{"formula": "CdMnO3", "sg": "R-3", "xc": "r2SCAN+rVV10", "ρ [g/cm³]": 6.45, "E_coh [eV/atom]": 4.47}
{"formula": "TiFeCoAl", "sg": "F-43m", "xc": "PBE", "ρ [g/cm³]": 6.44, "E_coh [eV/atom]": 5.24}
{"formula": "Ni2TiRuO6", "sg": "R3", "xc": "r2SCAN", "largest local moment [Bohr magnetons]": 1.52, "μ0M [T]": 0.23, "absolute spin polarisation at the Fermi level [%]": 100}
{"formula": "BaMg2P2", "sg": "P-3m1", "xc": "PBEsol", "lowest optical phonon frequency at Γ (imaginary shown as negative) [1/cm]": 105.7, "orientation-averaged phonon thermal conductivity at 300 K [W/(m K)]": 5.943, "κL (⊥ c, 300 K) [W/(m K)]": 6.411, "lattice thermal conductivity parallel to c (300 K) [W/(m K)]": 5.007, "directionally averaged lattice thermal conductivity at 300 K without isotope scattering [W/(m K)]": 6.021}